Calculated properties

Task: estimate the an independent-particle absorption spectrum (r²SCAN+rVV10, shifted to HSE06's gap) result for RaTeI (#12).
Answer: double refraction for 589 nm light 3.753, n(589 nm) 5.14 and calculated absorption onset offset E_onset − Eg 0.03 eV